First-principles data

We ran derived from AMSET without the carriers' screening of phonons (r²SCAN's bands fitted to HSE06's, with spin-orbit coupling), and from the phonons' Boltzmann equation (r²SCAN+rVV10) on stannite InZn2CuS4 and found that its ZT_max (p-type, T = 600 K, κph scaled from 300 K) is 0.149.
When KP [P2_12_12_1] is calculated with derived from AMSET without the carriers' screening of phonons (r²SCAN's bands fitted to HSE06's, with spin-orbit coupling), and from the phonons' Boltzmann equation (r²SCAN), the ZT_max (p-type, T = 600 K, κph scaled from 300 K) is 0.249.